Calculated properties

Compound	Space group	Theory	Result
CaLa2Ir9	#166	r2SCAN meta-GGA	electronic density of states N(E_F) with SO coupling 0.81 per eV per atom; atomization energy per atom with SOC 6.10 eV atom⁻¹
Sr2IrGe	#38	r2SCAN meta-GGA	electronic density of states N(E_F) with SO coupling 0.50 per eV per atom